First-principles data

* Ba<sub>2</sub>AuZn<sub>6</sub>Ga in C2/m, #12: r²SCAN Ga 4s orbital occupancy per atom 1.6, band center ε_4s − E<sub>F</sub> of occupied Ga states -6.47 eV, Ga 4p orbital occupancy per atom 3.7, band center ε_4p − E<sub>F</sub> of occupied Ga states -2.66 eV
* Ra<sub>2</sub>MoF<sub>8</sub> in C2/m, #12: r2SCAN+U Mo 4d orbital occupancy per atom 3.4, mean energy of the filled molybdenum 4d states measured from the valence band edge -3.88 eV, F 2p orbital occupancy per atom 5.7, mean energy of the filled fluorine 2p states measured from the valence band edge -3.74 eV
* C<sub>32</sub>H<sub>16</sub>Cl<sub>2</sub>GeN<sub>8</sub> in P-1, #2: r2SCAN+rVV10 Ge 4s orbital occupancy per atom 0.8, mean energy of the filled germanium 4s states measured from the valence band edge -11.09 eV, Ge 4p orbital occupancy per atom 1.4, mean energy of the filled germanium 4p states measured from the valence band edge -6.26 eV, C 2p orbital occupancy per atom 2.6, mean energy of the filled carbon 2p states measured from the valence band edge -5.56 eV
* Ca<sub>2</sub>Pb<sub>3</sub>SnTe<sub>6</sub> in C2/m, #12: r2SCAN+rVV10 Pb 6s orbital occupancy per atom 2.0, mean energy of the filled lead 6s states measured from the valence band edge -7.79 eV, Pb 6p orbital occupancy per atom 1.8, Sn 5s orbital occupancy per atom 1.9, mean energy of the filled tin 5s states measured from the valence band edge -5.97 eV, Sn 5p orbital occupancy per atom 1.9
* C<sub>8</sub>H<sub>18</sub>N<sub>4</sub>O<sub>4</sub> in P2<sub>1</sub>/c, #14: r2SCAN+rVV10 C 2p orbital occupancy per atom 3.0, mean energy of the filled carbon 2p states measured from the valence band edge -5.02 eV, H 1s orbital occupancy per atom 0.7, mean energy of the filled hydrogen 1s states measured from the valence band edge -5.09 eV, O 2p orbital occupancy per atom 4.2, mean energy of the filled oxygen 2p states measured from the valence band edge -4.01 eV
* KNa<sub>4</sub>H<sub>5</sub> in C2/m, #12: r²SCAN K 3p orbital occupancy per atom 6.0, mean energy of the filled potassium 3p states measured from the valence band edge -12.76 eV, H 1s orbital occupancy per atom 1.6, mean energy of the filled hydrogen 1s states measured from the valence band edge -0.70 eV
* YAgCr2O8 in I-4m2: r²SCAN Ag 4d orbital occupancy per atom 9.8, mean energy of the filled silver 4d states measured from the valence band edge -1.10 eV, Y 4d orbital occupancy per atom 1.1, mean energy of the filled yttrium 4d states measured from the valence band edge -4.12 eV, Cr 3d orbital occupancy per atom 3.9, mean energy of the filled chromium 3d states measured from the valence band edge -4.93 eV
* CaPdGaGe2 in I4mm: r²SCAN Ge 4s orbital occupancy per atom 1.5, band center ε_4s − E<sub>F</sub> of occupied Ge states -8.31 eV, Ge 4p orbital occupancy per atom 2.8, band center ε_4p − E<sub>F</sub> of occupied Ge states -3.34 eV
* Ce4O4I3Br in P4mm: r2SCAN+rVV10 Ce 5d orbital occupancy per atom 1.2, mean energy of the filled cerium 5d states measured from the valence band edge -5.13 eV, Ce 4f orbital occupancy per atom 1.2, mean energy of the filled cerium 4f states measured from the valence band edge -0.66 eV, O 2p orbital occupancy per atom 4.7, mean energy of the filled oxygen 2p states measured from the valence band edge -4.89 eV
* RbNa<sub>2</sub>Cd<sub>2</sub>F<sub>7</sub> in I4/mmm, #139: r²SCAN Rb 4p orbital occupancy per atom 6.0, mean energy of the filled rubidium 4p states measured from the valence band edge -8.14 eV, Cd 4d orbital occupancy per atom 9.9, mean energy of the filled cadmium 4d states measured from the valence band edge -5.21 eV, F 2p orbital occupancy per atom 5.8, mean energy of the filled fluorine 2p states measured from the valence band edge -1.95 eV
* BiTiRuO<sub>6</sub> in P312, #149: r²SCAN Ru 4d orbital occupancy per atom 5.5, mean energy of the filled ruthenium 4d states measured from the valence band edge -4.61 eV, O 2p orbital occupancy per atom 4.9, mean energy of the filled oxygen 2p states measured from the valence band edge -3.58 eV
* VSiAs in P4/nmm, #129: r²SCAN As 4p orbital occupancy per atom 3.5, band center ε_4p − E<sub>F</sub> of occupied As states -3.90 eV
* C<sub>12</sub>H<sub>17</sub>BO<sub>4</sub>S in P-1, #2: r2SCAN+rVV10 O 2p orbital occupancy per atom 4.5, mean energy of the filled oxygen 2p states measured from the valence band edge -4.62 eV, S 3p orbital occupancy per atom 3.8, mean energy of the filled sulfur 3p states measured from the valence band edge -3.42 eV
* Y3Pt4Ge13 in Cc: r²SCAN Ge 4p orbital occupancy per atom 2.7, band center ε_4p − E<sub>F</sub> of occupied Ge states -4.06 eV
* Nb<sub>2</sub>Ir<sub>2</sub>GaBi in I-42d, #122: r²SCAN Ga 4p orbital occupancy per atom 2.4, mean energy of the filled gallium 4p states measured from the valence band edge -2.41 eV, Bi 6s orbital occupancy per atom 1.6, mean energy of the filled bismuth 6s states measured from the valence band edge -11.83 eV, Bi 6p orbital occupancy per atom 3.4, mean energy of the filled bismuth 6p states measured from the valence band edge -3.70 eV
* HfPdGa in P-62c, #190: r²SCAN Hf 5d orbital occupancy per atom 2.9, band center ε_5d − E<sub>F</sub> of occupied Hf states -2.65 eV, Pd 4d orbital occupancy per atom 9.1, band center ε_4d − E<sub>F</sub> of occupied Pd states -4.20 eV, Ga 4s orbital occupancy per atom 1.1, band center ε_4s − E<sub>F</sub> of occupied Ga states -6.99 eV
* Ag<sub>2</sub>CuF<sub>4</sub> in Cmmm, #65: r2SCAN+U Ag 4d orbital occupancy per atom 9.9, mean energy of the filled silver 4d states measured from the valence band edge -1.37 eV, Cu 3d orbital occupancy per atom 9.1, mean energy of the filled copper 3d states measured from the valence band edge -4.08 eV, F 2p orbital occupancy per atom 5.7, mean energy of the filled fluorine 2p states measured from the valence band edge -4.32 eV
* Sc5MgZr4 in P4/mmm: r²SCAN Sc 3d orbital occupancy per atom 1.8, band center ε_3d − E<sub>F</sub> of occupied Sc states -1.05 eV, Zr 4d orbital occupancy per atom 3.3, band center ε_4d − E<sub>F</sub> of occupied Zr states -1.11 eV
* Na<sub>2</sub>Cu(CO<sub>3</sub>)(SO<sub>4</sub>) in P2<sub>1</sub>/m, #11: r2SCAN+U Cu 3d orbital occupancy per atom 9.3, mean energy of the filled copper 3d states measured from the valence band edge -3.00 eV, C 2p orbital occupancy per atom 1.4, mean energy of the filled carbon 2p states measured from the valence band edge -6.00 eV, S 3p orbital occupancy per atom 1.2, mean energy of the filled sulfur 3p states measured from the valence band edge -6.95 eV
* CaSnS<sub>2</sub> in P2<sub>1</sub>/c, #14: r²SCAN Sn 5s orbital occupancy per atom 1.8, mean energy of the filled tin 5s states measured from the valence band edge -5.88 eV, Sn 5p orbital occupancy per atom 1.9, S 3p orbital occupancy per atom 5.0, mean energy of the filled sulfur 3p states measured from the valence band edge -3.37 eV
* BaPtF<sub>6</sub> in R-3m, #166: r²SCAN Ba 5p orbital occupancy per atom 6.0, mean energy of the filled barium 5p states measured from the valence band edge -10.01 eV, Pt 5d orbital occupancy per atom 7.4, mean energy of the filled platinum 5d states measured from the valence band edge -3.12 eV, F 2p orbital occupancy per atom 5.6, mean energy of the filled fluorine 2p states measured from the valence band edge -3.36 eV
* HfTi<sub>3</sub>Ga<sub>4</sub> in Pmma, #51: r²SCAN Hf 5d orbital occupancy per atom 3.3, band center ε_5d − E<sub>F</sub> of occupied Hf states -2.34 eV, Ti 3d orbital occupancy per atom 2.9, band center ε_3d − E<sub>F</sub> of occupied Ti states -1.63 eV, Ga 4s orbital occupancy per atom 1.1, band center ε_4s − E<sub>F</sub> of occupied Ga states -7.11 eV
* Zr<sub>4</sub>AuGaN<sub>2</sub> in P-6m2, #187: r²SCAN Zr 4d orbital occupancy per atom 2.7, band center ε_4d − E<sub>F</sub> of occupied Zr states -2.76 eV, Au 5d orbital occupancy per atom 9.5, band center ε_5d − E<sub>F</sub> of occupied Au states -4.63 eV, Ga 4s orbital occupancy per atom 1.2, band center ε_4s − E<sub>F</sub> of occupied Ga states -6.05 eV
* LaHf2F11 in Ibam: r²SCAN F 2p orbital occupancy per atom 5.5, mean energy of the filled fluorine 2p states measured from the valence band edge -1.48 eV